Computed values

antiperovskite HLi3Te by DFT (LDA) -> cell volume (Z = 1) 68.23 Å³
RePd12 (Im-3) by hybrid DFT (HSE06) -> cell volume 400.8 Å³, number of formula units Z 2
InLi2Pt (F-43m) by hybrid DFT (HSE06) -> cell volume 253.5 Å³, number of atoms in the cell 16
rhombohedral perovskite AlBiO3 by r²SCAN+U -> cell volume (hexagonal axes) 333.9 Å³, number of formula units Z 6
Hf2O6Sn (C2) by PET-OMat-S (machine-learned potential) -> cell volume 428.9 Å³, number of formula units Z 2
Bi2Ge2Se5 (P-3m1) by r²SCAN+D4 -> cell volume (Z = 1) 240.6 Å³
rock-salt lanthanum monotelluride by DFT (r2SCAN) -> cell volume 273.5 Å³, number of atoms in the cell 8
O4TaV (Pmc2_1) by DFT (PBEsol) -> cell volume (Z = 2) 143.5 Å³
YHf2Ga9 (P4/mmm) by DFT (r2SCAN) -> cell volume 210.2 Å³, number of formula units Z 1
HgI4Pb (P1) by r²SCAN+rVV10 -> cell volume (6 atoms) 248.0 Å³
VCr (Pm-3m) by DFT (LDA) -> cell volume 23.15 Å³, number of atoms in the cell 2, volume per atom 11.57 Å³
α-europium(III) molybdate by DFT (r2SCAN) -> cell volume 946.6 Å³, number of atoms in the cell 68, volume per atom 13.92 Å³
elemental lead (Fm-3m) by DFT (PBE) -> cell volume (4 atoms) 127.5 Å³
C28H20N2O4 (P-1) by r²SCAN+rVV10 -> cell volume (54 atoms) 527.6 Å³
CuP3Si2 (Cc) by HSE06+D3 -> cell volume (24 atoms) 415.0 Å³
ordered Cd0.5Zn0.5S (P3m1) by DFT (PBEsol) -> cell volume 263.2 Å³, number of atoms in the cell 12
GaAl5Sb3As3 (P3m1) by DFT (PBEsol) -> cell volume 310.9 Å³, number of atoms in the cell 12
AlIn2N3 (Cmc2_1) by r²SCAN+rVV10 -> cell volume 324.0 Å³, number of formula units Z 4, volume per atom 13.50 Å³
ScGaAl2N4 (Pmm2) by DFT (r2SCAN) -> cell volume 93.03 Å³, number of formula units Z 1
InGaAl2Sb4 (Cm) by DFT (r2SCAN) -> cell volume (16 atoms) 490.6 Å³
K3NaBe2H8 (P-3m1) by DFT (r2SCAN) -> cell volume 190.7 Å³, number of atoms in the cell 14, volume per atom 13.62 Å³
Au9Zn2Cu (Cmmm) by SevenNet-l3i5 (machine-learned potential) -> cell volume (24 atoms) 406.5 Å³
In2NOSc4Zr2 (I4/mmm) by DFT (LDA) -> cell volume (20 atoms) 335.1 Å³
CoF4 (Cmce) by DFT (r2SCAN) -> cell volume 243.4 Å³, number of atoms in the cell 20